Formula & Space group & Method & K$_{HSE06}$ [GPa] & Modulus of rigidity from HSE06 [GPa] & HSE06 Young's modulus [GPa] \\
\hline
Tl$_2$TeO$_6$ & P321 & HSE06 & 138 & 45 & 122 \\
Te$_2$O$_5$ & P2$_1$ & HSE06 & 54 & 46.3 & 108 \\